crystal & symmetry & theory & magnetic moment [μB per formula unit] \\
\hline
Bi$_{2}$PoTeS & P2$_{1}$/m, no. 11 & r²SCAN+D4 & 0.00 \\